Computed values

r²SCAN run on CuTiBaAs2 (space group I-4m2, #119) finished: Ti magnetic moment = 0.61 μ_B
r²SCAN run on CoFe8Y3 (space group R-3m, #166) finished: Co magnetic moment = 1.63 μ_B
r²SCAN run on Pt8Ru (space group I4/mmm, #139) finished: Ru magnetic moment = 2.15 μ_B
r²SCAN run on Ag2EuSrTe2F2 (space group P4mm, #99) finished: Eu magnetic moment = 6.77 μ_B
r2SCAN+rVV10 run on NpSb (space group P4/mmm, #123) finished: Np magnetic moment = 4.06 μ_B, Sb magnetic moment = -0.13 μ_B [experiment: NpSb (NaCl type, Fm-3m): ordered moment = 2.5 μB (for Np)]
r²SCAN run on InBa3 (space group P63/mmc, #194) finished: Ba magnetic moment = 0.09 μ_B